DFT results

Formula; Space group; Theory; Lowest optical vibration at Γ in either order [cm⁻¹]; Spin-phonon shift at Γ [cm⁻¹]
Cs₂NaFeF₆; Fm-3m, no. 225; r2SCAN+U; 82; 1